Simulation summary

r2SCAN + spin-orbit coupling gives hole transport in orthorhombic As2BaSrZn (Cmc21, no. 36) (remark: The undoped crystal's own electrons and holes change the coefficient by 10 μV/K or more up to 10¹⁸ per cm³ at 900 K, and the second set's often at heavier doping and lower temperature too. Those values hang on the gap, and on giving electrons and holes the same relaxation time. r2SCAN usually makes a gap too narrow. HSE06 gives these bands a gap of 1.08 eV) a highest power factor over relaxation time (with a coefficient of at least 100 microvolt per K, 300 K) of 4.3 ×10¹⁰ W/(m K² s).
HSE06 + spin-orbit coupling predicts that conduction-band electrons in orthorhombic AlSb3Sr3 (Cmce, no. 64) has a highest power factor over relaxation time (600 K) of 14 ×10¹⁰ W/(m K² s) and a highest power factor over relaxation time (900 K) of 22 ×10¹⁰ W/(m K² s).
r2SCAN + spin-orbit coupling predicts that electrons in HgZn2S3 (Fdd2) has a highest power factor over relaxation time (300 K) of 1.6 ×10¹⁰ W/(m K² s), a highest power factor over relaxation time (600 K) of 4.2 ×10¹⁰ W/(m K² s) and a highest power factor over relaxation time (900 K) of 7.5 ×10¹⁰ W/(m K² s).
HSE06 + spin-orbit coupling predicts that conduction-band electrons in orthorhombic AsCuNa2 (Cmcm, no. 63) has a highest power factor over relaxation time (with a coefficient of at least 100 microvolt per K, 300 K) of 9.3 ×10¹⁰ W/(m K² s).
r2SCAN + spin-orbit coupling predicts that conduction-band electrons in triclinic Ag8SeTe3 (P1, no. 1) (remark: The undoped crystal's own electrons and holes change the coefficient by 10 μV/K or more up to 10¹⁹ per cm³ at 600 K and up to 10¹⁹ at 900 K, and the second set's often at heavier doping and lower temperature too. Those values hang on the gap, and on giving electrons and holes the same relaxation time. r2SCAN usually makes a gap too narrow. HSE06 gives these bands a gap of 0.56 eV) has a highest power factor over relaxation time (300 K) of 2.3 ×10¹⁰ W/(m K² s), a highest power factor over relaxation time (600 K) of 5.5 ×10¹⁰ W/(m K² s) and a highest power factor over relaxation time (900 K) of 10 ×10¹⁰ W/(m K² s).
HSE06 + spin-orbit coupling predicts that electrons in SrBiO3 (C2/m) has a highest power factor over relaxation time (300 K) of 5.0 ×10¹⁰ W/(m K² s), a highest power factor over relaxation time (600 K) of 18 ×10¹⁰ W/(m K² s) and a highest power factor over relaxation time (900 K) of 35 ×10¹⁰ W/(m K² s).
r2SCAN + spin-orbit coupling predicts that electrons in KYS2 (R-3m) has a highest power factor over relaxation time (300 K) of 13 ×10¹⁰ W/(m K² s), a highest power factor over relaxation time (600 K) of 35 ×10¹⁰ W/(m K² s) and a highest power factor over relaxation time (900 K) of 63 ×10¹⁰ W/(m K² s).
r2SCAN + spin-orbit coupling predicts that hole transport in monoclinic Ge4STe3 (P2/c, no. 13) (remark: The undoped crystal's own electrons and holes change the coefficient by 10 μV/K or more up to 10¹⁸ per cm³ at 600 K and up to 10¹⁹ at 900 K, and the second set's often at heavier doping and lower temperature too. Those values hang on the gap, and on giving electrons and holes the same relaxation time. r2SCAN usually makes a gap too narrow. HSE06 gives these bands a gap of 0.65 eV) has a highest power factor over relaxation time (300 K) of 29 ×10¹⁰ W/(m K² s), a highest power factor over relaxation time (600 K) of 76 ×10¹⁰ W/(m K² s) and a highest power factor over relaxation time (900 K) of 110 ×10¹⁰ W/(m K² s).